Computed values

β-gallium selenide [P6_3/mmc], two-dimensional crystal, number of layers: 2 by r2SCAN+D3(BJ) -> cleaving energy 0.3 J/m²
arsenic triselenide [P2_1/c], two-dimensional crystal, number of layers: 2 by SevenNet-l3i5+D3(BJ) (machine-learned potential) -> cleaving energy 0.4 J/m²
GeSb2Se4 [R3m], two-dimensional crystal, 1-layer by vdW-DF-cx -> cleaving energy 0.4 J/m²
Bi3S2SbSe3Te [Cm], two-dimensional crystal, 1-layer by r2SCAN+D3(BJ) -> cleaving energy 0.3 J/m²
1T-PtSe2 [P-3m1], sheet, 5 layers by PBE+D3(BJ) -> cleaving energy 0.7 J/m²
vanadium(III) oxyfluoride [Pmmn], two-dimensional crystal, number of layers: 2 by PBE+D3(BJ) -> cleaving energy 0.4 J/m²
CdI2O6 [P212121], sheet, 1 layer by PBE+D3(BJ) (remark: doubtful) -> cleaving energy 0.8 J/m²
ordered WS1.5Se0.5 [Pmn2_1], two-dimensional crystal, 1-layer by PET-OMAD-S+D3(BJ) (machine-learned potential) -> cleaving energy 0.9 J/m²
bismuth telluride [R-3m], two-dimensional crystal, 1-layer by LDA (VWN) (remark: doubtful: it includes the strain energy of another functional's geometry) -> cleaving energy 0.3 J/m²
SSeW [Cm], two-dimensional crystal, number of layers: 2 by SevenNet-0+D3(BJ) (machine-learned potential) -> cleaving energy 0.5 J/m²
3R-MoSe2 [R3m], sheet, 2 layers by DFT-LDA -> cleaving energy 0.3 J/m²
GaSbSe2Te [R3m], two-dimensional crystal, number of layers: 2 by SevenNet-0 (machine-learned potential) (remark: doubtful: it includes the strain energy of another functional's geometry) -> cleaving energy -0.2 J/m²
HfSe6Sn2 [C2/m], two-dimensional crystal, number of layers: 2 by PET-OMat-S+D3(BJ) (machine-learned potential) -> cleaving energy 0.4 J/m²
BiSbSe3 [R3m], two-dimensional crystal, 1-layer by PBE+D3(BJ) -> cleaving energy 0.4 J/m²
orthorhombic tantalum nickel selenide, two-dimensional crystal, 1-layer by PBE+D3(BJ) -> cleaving energy 0.5 J/m²
VSnS4 [P2/m], sheet, 1 layer by PBE+D3(BJ) -> cleaving energy 0.4 J/m²
boron nitride [P-6m2], two-dimensional crystal, number of layers: 2 by DFT-LDA -> cleaving energy 0.4 J/m²
1T-hafnium disulfide, two-dimensional crystal, number of layers: 3 by PBE+D3(BJ) -> cleaving energy 0.4 J/m²
STeW [R3m], two-dimensional crystal, number of layers: 2 by PET-MAD-S 1.6+D3(BJ) (machine-learned potential) -> cleaving energy 0.5 J/m²
HfSSe [C2/m], two-dimensional crystal, number of layers: 2 by PBE+D3(BJ) -> cleaving energy 0.4 J/m²
ordered WSe1.5S0.5 [Cm], two-dimensional crystal, 1-layer by PBE+D3(BJ) -> cleaving energy 0.6 J/m²
3R-molybdenum ditelluride, two-dimensional crystal, 1-layer by rVV10 -> cleaving energy 0.4 J/m²
MoNb2S10W2 [Cm], two-dimensional crystal, 1-layer by rVV10 -> cleaving energy 0.5 J/m²
ordered GaSe0.5S0.5 [P6_3mc], two-dimensional crystal, 1-layer by PBE+D3(BJ) -> cleaving energy 0.3 J/m²
ordered Hf0.8Zr0.2Se2 [C2/m], two-dimensional crystal, number of layers: 2 by MACE-MPA-0+D3(BJ) (machine-learned potential) -> cleaving energy 0.5 J/m²
bismuth triiodide [P-31m], two-dimensional crystal, number of layers: 2 by PBE+D3(BJ) -> cleaving energy 0.2 J/m²
iron oxychloride [Pmmn], two-dimensional crystal, 1-layer by optB88-vdW (remark: not the ground state) -> cleaving energy 0.3 J/m²
ordered InSe0.5S0.5 [P-3m1], two-dimensional crystal, number of layers: 2 by r2SCAN+D4 -> cleaving energy 0.2 J/m²
3R-MoS2 [R3m], sheet, 1 layer by PBE+D3(BJ) -> cleaving energy 0.5 J/m²
BiSbSeTe2 [R3m], two-dimensional crystal, 1-layer by LDA (VWN) (remark: doubtful: it includes the strain energy of another functional's geometry) -> cleaving energy 0.3 J/m²
hexagonal gallium telluride [P6_3/mmc], two-dimensional crystal, number of layers: 3 by PBE+D3(BJ) -> cleaving energy 0.3 J/m²
FeH2O2 [P-3m1], two-dimensional crystal, number of layers: 2 by rev-vdW-DF2 (remark: doubtful) -> cleaving energy 0.5 J/m²